ordered Ba₀.₈Sr₀.₂SnO₃(001) surface in P4/mmm, outermost layer SnO₂, subsurface BaO, SnO₂, BaO, SnO₂ and SrO, from the bulk band edges by HSE06 → surface IP 6.48 eV
ZnIn2GeN4 in I-42m by r2SCAN → maximum Pockels coefficient r_max 1.71 pm/V, (n³r)_max 31.9 pm/V, max. EO figure of merit n³r/εr (εr parallel to the field) 2.69 pm/V
Zn₂Ir in P4/mmm by r2SCAN → volume per atom 16.7 Å³ per atom
CaRu2P2 in I4/mmm, holes by r2SCAN + spin-orbit coupling (remark: The undoped crystal's own electrons and holes change the coefficient by 10 μV/K or more up to 10²¹ per cm³ at 300 K, up to 10²¹ at 600 K and up to 10²¹ at 900 K, and the second set's often at heavier doping and lower temperature too. Those values, of which some even have their sign reversed, hang on the overlap, and on giving electrons and holes the same relaxation time. r2SCAN can close a real gap. HSE06 gives these bands no gap) → S (600 K, doping 1e+18 cm⁻³) -2 μV/K, S (600 K, doping 1e+19 cm⁻³) -2 μV/K, S (600 K, doping 1e+20 cm⁻³) -2 μV/K, S (600 K, doping 1e+21 cm⁻³) -2 μV/K
CaMg₃ in P6₃/mmc, at the lattice parameters of Mg₃Y by rev-vdW-DF2 → computed band gap Eg 0.00 eV
Y2NiAu3Al4 in P-4m2 by r2SCAN → interband imaginary permittivity ε″ at 0.5 eV 59, interband imaginary permittivity ε″ at 0.75 eV 43, interband imaginary permittivity ε″ at 1 eV 24, interband imaginary permittivity ε″ at 1.25 eV 19, interband imaginary permittivity ε″ at 1.5 eV 16, interband imaginary permittivity ε″ at 2 eV 10
Ga₂Co₂LaB in P4/mmm by HSE06 → volume per atom 15.3 Å³ per atom
ordered In₀.₅Al₀.₅N in P3m1, -0.5% (112̄0) biaxial strain by GW (G0W0 from r2SCAN) → computed Eg^dir 2.199 eV [experiment: In0.5Al0.5N (alloy, wurtzite, P63mc): optical gap 2.56 eV (film, sputtered on sapphire, degenerate n-type 10^20-10^21 cm-3, Burstein-Moss shifted)]
VSBr in P2₁/m by r2SCAN+rVV10 shifted to the HSE06 gap → index of refraction at 589 nm almost perpendicular to the ab-plane 2.42, index of refraction for b-polarized light (589 nm) 3.18, principal refractive index at 589 nm (3° from a) 3.85
Al₂GaBP₄ in Amm2, zinc incorporated on the aluminum sublattice, 1 of 8 replaced by HSE06 → computed largest spacing between adjacent energy levels near the Fermi level 1.472 eV, computed energy separation between the highest filled and lowest empty states 0.000 eV
Heusler PbPd₂Sc by r2SCAN → average atomic basin volume of scandium from Bader analysis 10.9 Å³, average atomic basin volume of palladium from Bader analysis 20.3 Å³, average atomic basin volume of lead from Bader analysis 21.5 Å³
alpha-platinum(IV) oxide in P6₃mc, lithium interstitial, host decomposition products as atomic reservoirs by r2SCAN+rVV10 with HSE06 band edges (remark: further charges may be stable) → formation energy for EF in the middle of the band gap 1.07 eV
Pm3̄m PrMg (100)/P6₃/mmc Al₅C₃N (0001) by r2SCAN+rVV10 (remark: this method failed a lab check: work of separation) → work of separation 1.15 J m-2
ordered Ba₀.₅Ca₀.₅NbO₃ in P4/mmm by PBEsol → density of states within about 0.2 eV of the Fermi energy 0.247 states/eV per atom
Ir₂TiO₆ in Cmmm by r2SCAN → mass per unit volume 9.21 g/cc, energy relative to competing phases 33 meV per atom, cohesive energy 5.71 eV per atom, density of states at the Fermi level 0.39 per eV per atom
Cd₂Ag₄Ac in I4/mmm by r2SCAN → actinium electric field gradient (Vzz) -9.82 ×10²¹ V/m², Ac-site field-gradient asymmetry parameter 0.00, silver electric field gradient (Vzz) 4.70 ×10²¹ V/m², Ag-site field-gradient asymmetry parameter 0.74, cadmium electric field gradient (Vzz) 0.37 ×10²¹ V/m², Cd-site field-gradient asymmetry parameter 0.00
Pb₃Ba₅ in I4/mcm by r2SCAN → interband imaginary permittivity ε″ at 3 eV 9.3, interband imaginary permittivity ε″ at 5 eV 4.1
V₅MnO₁₂ in Pm by r2SCANh → heat of formation -2.57 eV per atom
GaZnPS in R3m by r2SCAN → largest principal value of the r2SCAN BTE lattice thermal conductivity tensor at 300 K 33.02 W/m-K, r2SCAN gain in phonon thermal conductivity at 300 K with all elements monoisotopic 4.56 %
CuPt₄Y₂Si₃ in P4̄m2 by r2SCAN → volume per atom 17.2 Å³ per atom
AlIn₂ in P4/mmm by SCAN → density of states within about 0.2 eV of the Fermi energy 0.432 states/eV per atom
SnIn₅Mg in P4/mmm by r2SCAN → hyperbolic window width 0.00 eV, mean ε2 over 800–2500 nm (interband only, no Drude term) 71
PbBaF₄ in P4/mmm by r2SCAN → hole effective mass (harmonic mean over directions) 2.660 m_0
Ga₂PtSc in Cmcm by r2SCAN → elastic tensor component C11 220 GPa, elastic tensor component C12 86.6 GPa, elastic tensor component C13 123 GPa, elastic tensor component C22 234 GPa, elastic tensor component C23 79.6 GPa, elastic tensor component C33 159 GPa